Simulation summary

According to r2SCAN, scheelite-type lanthanum arsenate has an energy above hull of 8 meV/atom, a cohesive energy of 5.63 eV/atom and a density of 5.77 g/cm³.

At the r2SCAN level, Mg2TcN3 (P-1) shows an energy above hull of 0.0 meV/atom, a cohesive energy of 4.72 eV/atom and a density of 4.49 g/cm³.

According to r²SCAN+U, RbBa2Mn2F11 (I4/mmm, #139) has an energy above hull of 17 meV/atom and a density of 4.18 g/cm³.

According to r²SCAN+U, LiAc3Mn2O9 (P-3m1, #164) has an energy above hull of 0.0 meV/atom, a density of 8.74 g/cm³ and a formation energy with spin-orbit coupling of -3.018 eV/atom.

At the r2SCAN level, KRhSnO4 (Imma, #74) shows an energy above hull of 135 meV/atom, a cohesive energy of 4.41 eV/atom, a density of 5.51 g/cm³ and a formation energy with spin-orbit coupling of -1.425 eV/atom.

According to r²SCAN+rVV10, C20H16F8I4O4 (P-1, #2) has an energy above hull of 377 meV/atom, a cohesive energy of 4.56 eV/atom, a density of 2.52 g/cm³ and a formation energy with spin-orbit coupling of -0.408 eV/atom.

At the r2SCAN level, ErWO4Cl (C2/m, #12) (remark: 4f levels left out) shows an energy above hull of 0.0 meV/atom, a density of 6.30 g/cm³ and a formation energy with spin-orbit coupling of -2.836 eV/atom.

At the r²SCAN+rVV10 level, Ca3MgBr2Cl6 (C2/m, #12) shows an energy above hull of 37 meV/atom, a cohesive energy of 4.11 eV/atom and a density of 2.64 g/cm³.

According to r2SCAN, La5Rh2O12 (C2/m, #12) has an energy above hull of 0.0 meV/atom, a cohesive energy of 6.19 eV/atom and a density of 6.26 g/cm³.

According to r²SCAN+rVV10, CsHI3 (P-1) has an energy above hull of 37 meV/atom, a cohesive energy of 2.22 eV/atom, a density of 4.21 g/cm³ and a formation energy with spin-orbit coupling of -0.717 eV/atom.

According to r2SCAN, MgMo3S4 (P-1, #2) has an energy above hull of 0.0 meV/atom, a cohesive energy of 4.79 eV/atom and a density of 5.15 g/cm³.

According to r²SCAN+rVV10, TaRhS4 (Pmn21) has an energy above hull of 0.0 meV/atom, a cohesive energy of 5.36 eV/atom, a density of 5.91 g/cm³ and a formation energy with spin-orbit coupling of -0.943 eV/atom.

According to r2SCAN, GdCl3 (gadolinium chloride) (P6_3/m, #176) has an energy above hull of 0.0 meV/atom, a cohesive energy of 4.58 eV/atom and a density of 4.46 g/cm³. Experimentally, GdCl3 (P63/m) has a density of 4.52 g/cm³.

According to r2SCAN, half-Heusler ZrRhBi has an energy above hull of 0.0 meV/atom, a cohesive energy of 5.31 eV/atom, a density of 10.19 g/cm³ and a formation energy with spin-orbit coupling of -0.789 eV/atom.

At the r2SCAN level, BiInGeO5 (C2/c) shows an energy above hull of 50 meV/atom, a cohesive energy of 4.50 eV/atom, a density of 7.31 g/cm³ and a formation energy with spin-orbit coupling of -1.588 eV/atom.

At the r²SCAN+rVV10 level, C12H8FeN4S2 (C2/c) shows an energy above hull of 249 meV/atom, a cohesive energy of 5.21 eV/atom and a density of 1.79 g/cm³.

At the r2SCAN level, Cs4ThMo4O16 (P2/c, #13) shows an energy above hull of 0.0 meV/atom, a cohesive energy of 5.57 eV/atom, a density of 4.79 g/cm³ and a formation energy with spin-orbit coupling of -2.501 eV/atom.

According to r²SCAN+rVV10, Rb3SbAt (C2/m) has an energy above hull of 23 meV/atom, a density of 4.06 g/cm³ and a formation energy with spin-orbit coupling of -0.868 eV/atom.

According to r²SCAN+rVV10, NaCdInCl6 (P-31c, #163) has an energy above hull of 0.0 meV/atom, a cohesive energy of 3.05 eV/atom and a density of 3.41 g/cm³.

According to r²SCAN+rVV10, NbO(N2H6)F5·H2O (Pnma, #62) has an energy above hull of 68 meV/atom, a cohesive energy of 4.13 eV/atom and a density of 2.79 g/cm³.

At the r2SCAN level, Li4Ba3Si2N6 (C2/m, #12) shows an energy above hull of 20 meV/atom, a cohesive energy of 4.34 eV/atom and a density of 4.79 g/cm³.

At the r²SCAN+rVV10 level, Y6FeI10 (P-1, #2) shows an energy above hull of 4 meV/atom, a cohesive energy of 4.01 eV/atom, a density of 5.03 g/cm³ and a formation energy with spin-orbit coupling of -1.319 eV/atom.

At the r²SCAN+U level, K4MgNp3O12 (Im-3m, #229) shows an energy above hull of 16 meV/atom and a density of 6.06 g/cm³.

According to r²SCAN+rVV10, Cs2MnTiSe4 (Fddd, #70) has an energy above hull of 5 meV/atom, a cohesive energy of 3.97 eV/atom and a density of 4.20 g/cm³.